First-principles data

SiPN3 (space group Pmn21); r2SCAN+rVV10; cell volume (20 atoms) 221.0 Å³; volume per atom 11.05 Å³